| crystal | space group | case | functional | result |
|---|---|---|---|---|
| monoclinic Sc₄HfTiIr₆ intermetallic | #12 | (100) biaxial strain, ε = +0.5% | DFT (PBEsol) | min. optical phonon freq. at Γ (imag. as negative) 61.50 cm⁻¹ |
| monoclinic Sc₄Hf₄Zr intermetallic | #12 | - | DFT (r2SCAN) | EFG tensor eigenvalue V_zz for Zr 9.44 ×10²¹ V/m²; electric field gradient asymmetry η at the zirconium nucleus 0.27; Zr quadrupolar coupling constant C_Q (absolute value) 40.2 MHz; highest-frequency Zr NQR line 11.9 MHz |
| Ag₂BaGeS₄(100) with a SnSe₂(0001) overlayer | - | - | r2SCAN+rVV10 with HSE06 band edges | valence band offset (SnSe₂ relative to Ag₂BaGeS₄) -0.756 eV; conduction band offset (SnSe₂ relative to Ag₂BaGeS₄) -1.11 eV |
| LiAl2TaO6 | R-3 | - | M06-HF | computed minimum vertical band gap 13.22 eV |
| rhombohedral ruthenium iridium fluoride (RuIrF₆) | #148 | - | DFT (r2SCAN) | unsigned on-site spin magnetic moment (Ru, w/ SOC) 0.61 Bohr magnetons; total spin mag. moment incl. SO coupling 0.98 μB per formula unit |
| alpha-quartz SiO2 | P3221 | Al on Si's site next to F on O's site | DFT (r2SCAN) | energy of the lowest-lying structure found with net charge 0 and pair distance 3.53 Å, referenced to the closest pair 1.16 eV; energy of the lowest-lying structure found with net charge 0 and pair distance 3.62 Å, referenced to the closest pair 1.41 eV |
| Ca8AsP5 | I-4 | - | DFT (r2SCAN) | reflectivity at 450 nm 32 %; reflectivity at 550 nm 20 %; reflectivity at 633 nm 14 %; reflectivity at 650 nm 13 % |
| orthorhombic calcium indium oxide (CaIn₂O₄) | #62 | - | DFT (r2SCAN) | conduction-band density-of-states effective mass 0.28 m_e; effective DOS N_c (T = 300 K) 3.8e+18 cm⁻³; spacing of the two lowest CBs 1.61 eV; hole eff. mass 4.5 m_e; m_h* (DOS) 14 m_e; effective density of states in the valence band at 300 K 1.3e+21 cm⁻³ |
| orthorhombic calcium rhodium phosphide (Ca₃Rh₂P₂) | #57 | - | DFT (r2SCAN) | plasma energy ħω_p 2.47 eV; rms electron group velocity at E_F 4.53 ×10⁵ m/s; interconnect figure of merit ρλ 38.4 ×10⁻¹⁶ Ω m²; min. plasma freq. 0.81 eV; maximum plasma frequency 3.69 eV; ρλ product along the best axis 18.6 ×10⁻¹⁶ Ω m² |
| Rb2Na2HgAs2 | R-3m | - | r2SCAN+rVV10 | energy above hull (E_hull) 49 meV/atom; cohesive energy of the solid 2.01 eV per atom; density 3.86 g/cm³; heat of formation with spin-orbit effects included -0.477 eV per atom |
| V3Si2 | P4/mbm | (111) surface | DFT (PBEsol) | work function 4.56 eV |
| monoclinic HgO₅PTl | #15 | - | DFT (r2SCAN) | electric field gradient asymmetry η at the thallium nucleus 0.34; EFG tensor eigenvalue V_zz for P 1.56 ×10²¹ V/m²; electric field gradient asymmetry η at the phosphorus nucleus 0.17 |
| CoAsS | Pmn21 | +3.6% shear strain between [010] and [001] | CHGNet 0.3.0 (machine-learned potential) | min. optical phonon freq. at Γ (imag. as negative) 77.79 cm⁻¹ |
| tetragonal vanadium germanide (VGe₂) | #139 | - | OFR2 | mean atomic volume 14.3 Å³ per atom |
| trigonal AsIrMgO₆ | #163 | - | DFT (r2SCAN) | mean Ir spin moment together with the spin it induces in its surroundings 1.95 Bohr magnetons |
| monoclinic sodium chromium fluoride (NaCrF₄) | #14 | - | r2SCAN+U | formation energy per atom -3.07 eV per atom |